Computed values

PBEsol predicts that Cl4I2K2Te [I4/m] has an elastic Debye temperature of 119.5 K.
PET-OMAD-S (machine-learned potential) gives CGaRe2 [C2/m] an elastic Debye temperature of 334.3 K.
PET-OMAD-S (machine-learned potential) predicts that Sr4P3N [Cm] has an elastic Debye temperature of 218.7 K.
LDA predicts that Al4As3InSb2 [I-4m2] has an elastic Debye temperature of 314.4 K.
PBEsol predicts that LaPdSi [P-6m2] has an elastic Debye temperature of 222.6 K.
SevenNet-0 (machine-learned potential) predicts that Fe4GaGeMn2 [Amm2] has an elastic Debye temperature of 321.1 K.
MACE-MPA-0 (machine-learned potential) predicts that LaY3O [P4/mmm] has an elastic Debye temperature of 296.2 K.
PBEsol gives Au2Cu3NiSn2 [Amm2] an elastic Debye temperature of 203.0 K.